Computed values

sodium lanthanum telluride (NaLaTe₂) [R3̄m], element: Na by r2SCAN → r2SCAN ω_min over optical modes at Γ and cell-doubling modes 27 cm⁻¹